Simulation summary

* InN (space group P4_2/mnm): r²SCAN unit cell volume 130.6 Å³, number of atoms in the cell 8, volume per atom 16.32 Å³